Calculated properties

Crystal  Space group  Functional  Remark  Result
Pm3CO2  C2/c  DFT-r2SCAN  4f moments left out  magnetic moment 0.00 μB per formula unit
La5C2I9  P-1  r²SCAN+rVV10  -  magnetic moment 0.00 μB per formula unit
ZnHgBiBF4  C2  DFT-r2SCAN  -  magnetic moment 0.00 μB per formula unit
Ni3Sc3Y2  C2/m  DFT-r2SCAN  the magnetic order is undecided  net moment 0.82 μB per formula unit
Sn2Mn2Ba  I4/mmm  DFT-HSE06  -  net magnetic moment 0.00 μB/formula unit
PaTe  Pm-3m  r²SCAN+rVV10  the magnetic order is undecided  magnetic moment per formula unit 1.57 μB
Be2Pt2IrNd  Cccm  r²SCAN+rVV10  4f moments left out  total spin moment 0.00 μB per formula unit
Li2MgCl4  Imma  r²SCAN+rVV10  -  total magnetic moment 0.00 μB per formula unit
NaIO4  P2_1/c  DFT-PBEsol  -  total magnetic moment 0.00 μB/formula unit
IrRuFe  P2/m  DFT-r2SCAN  -  total spin moment per formula unit 0.00 μB
Co2Rh3  R-3m  optB86b-vdW  other calculations of this phase find no net moment  total spin moment per formula unit 3.62 μB
PdSn2S2  R-3  r²SCAN+rVV10  -  net magnetic moment 0.00 μB per formula unit
Ta3N4  Pm-3m  DFT-PBE  -  net moment per formula unit 0.00 μB
ZrGdF7  P2_1  DFT-r2SCAN  -  magnetic moment per formula unit 0.00 μB
BaAg2TiS4  I-42m  DFT-r2SCAN  -  net moment per formula unit 0.00 μB
Ga2LiSbTe2  I-4m2  r²SCAN+rVV10  -  magnetic moment per formula unit 0.00 μB
Ni2FeTe  Cmcm  DFT-r2SCAN  the magnetic order is undecided  total spin moment 3.77 μB per formula unit
V2SrNaF11  I4/m  PBE+U  another spin order may be lower  total spin moment 2.00 μB/formula unit
K2SnBi  Pbcm  DFT-r2SCAN  -  magnetic moment 0.00 μB/formula unit
Ti6Li2O13  C2/m  DFT-HSE06  -  net magnetic moment 0.00 μB/formula unit
Zn5Sb2Br4  P31m  r²SCAN+rVV10  -  total spin moment 0.00 μB per formula unit
Rb2PdBr5  I4/mmm  HSEsol  -  magnetic moment 0.00 μB/formula unit
HgCs2  Fm-3m  DFT-PBE  -  total spin moment 0.00 μB per formula unit
GeSeS  P2_1/c  vdW-DF-cx  -  magnetic moment per formula unit 0.00 μB